DFT results

[HSE06+SOC] junction between Ge0.71875Si0.28125 and Ge0.09375Si0.90625, coherently strained to (001)-oriented Ge0.09375Si0.90625: conduction band discontinuity ΔEc (positive if higher in Ge0.09375Si0.90625) = -0.246 eV, valence band discontinuity ΔEv (positive if higher in Ge0.71875Si0.28125) = 0.652 eV, calculated band gap Eg of Ge0.71875Si0.28125 = 0.675 eV, calculated band gap Eg of Ge0.09375Si0.90625 = 1.08 eV
[HSE06+SOC] junction between InP and InSb0.125P0.875, coherently strained to (001)-oriented InP: conduction band discontinuity ΔEc (positive if higher in InSb0.125P0.875) = -0.0944 eV, valence band discontinuity ΔEv (positive if higher in InP) = -0.365 eV, calculated band gap Eg of InP = 1.38 eV, calculated band gap Eg of InSb0.125P0.875 = 0.925 eV